Calculated properties

Mg2Nb2Zr (space group I4/mmm) by GGA-PBEsol -> conventional cell volume 195.9 Å³, number of formula units Z 2